DFT results

When La4 N2 O1 in R3̄m is calculated with vdW-DF3-opt2, the unit cell volume (hexagonal axes, Z = 3) is 435.5 Å³.
We ran rev-vdW-DF2 on B3 Br2 Li2 N3 in P321 and found that its volume of the unit cell is 162.8 Å³ and its number of formula units Z is 1.